Simulation summary

With DFT (r2SCAN), we obtain for monoclinic ordered CaIrIn1.5Al0.5 [Cm, monoclinic] an energy above the convex hull of 99 meV atom⁻¹, an atomization energy per atom of 4.25 eV atom⁻¹, a N(EF) of 0.49 per eV per atom, a Sommerfeld constant without mass enhancement of 4.60 mJ/(mol K²), a mass density of 8.01 g/cm³ and a formation enthalpy with spin-orbit coupling of -0.587 eV atom⁻¹.
Calculations on tetragonal Ba3Nb2S7 [I4/mmm, tetragonal] with r²SCAN+rVV10 yield an energy above the convex hull of 16 meV atom⁻¹, an atomization energy per atom of 5.35 eV atom⁻¹, a N(EF) of 0.23 per eV per atom, a Sommerfeld constant without mass enhancement of 6.4 mJ/(mol K²) and a mass density of 4.62 g/cm³.
Calculations on monoclinic Ag4Au2Bi3 [C2/m, monoclinic] with DFT (r2SCAN) yield an energy above the convex hull of 137 meV atom⁻¹, an atomization energy per atom of 2.70 eV atom⁻¹, a N(EF) of 0.37 per eV per atom, a Sommerfeld constant without mass enhancement of 7.83 mJ/(mol K²), a mass density of 11.97 g/cm³ and a formation enthalpy with spin-orbit coupling of 0.122 eV atom⁻¹.
With DFT (r2SCAN), we obtain for monoclinic Mg2FeGe2 [C2/m, monoclinic] an energy above the convex hull of 125 meV atom⁻¹, an atomization energy per atom of 3.27 eV atom⁻¹, a N(EF) of 0.31 per eV per atom, a Sommerfeld constant without mass enhancement of 3.60 mJ/(mol K²) and a mass density of 4.74 g/cm³.
With DFT (r2SCAN), we obtain for Y3Pd7 [C2/m] an energy above the convex hull of 27 meV atom⁻¹, an atomization energy per atom of 4.98 eV atom⁻¹, a N(EF) of 0.32 per eV per atom, a Sommerfeld constant without mass enhancement of 7.5 mJ/(mol K²) and a mass density of 9.33 g/cm³.
Calculations on tetragonal Au5GaSn [P4/mmm, tetragonal] with DFT (r2SCAN) yield an energy above the convex hull of 91 meV atom⁻¹, an atomization energy per atom of 3.33 eV atom⁻¹, a N(EF) of 0.35 per eV per atom, a Sommerfeld constant without mass enhancement of 5.74 mJ/(mol K²), a mass density of 14.61 g/cm³ and a formation enthalpy with spin-orbit coupling of -0.005 eV atom⁻¹.
With DFT (r2SCAN), we obtain for monoclinic Pu4Sb2AsN2 [C2/m, monoclinic] an energy above the convex hull of 12 meV atom⁻¹, an atomization energy per atom of 4.64 eV atom⁻¹, a N(EF) of 0.63 per eV per atom, a Sommerfeld constant without mass enhancement of 13.41 mJ/(mol K²), a mass density of 10.54 g/cm³ and a formation enthalpy with spin-orbit coupling of -1.279 eV atom⁻¹.
With DFT (r2SCAN), we obtain for cubic LiCo5S8 [F-43m, cubic] an energy above the convex hull of 25 meV atom⁻¹, an atomization energy per atom of 4.09 eV atom⁻¹, a N(EF) of 0.37 per eV per atom, a Sommerfeld constant without mass enhancement of 12.3 mJ/(mol K²) and a mass density of 4.32 g/cm³.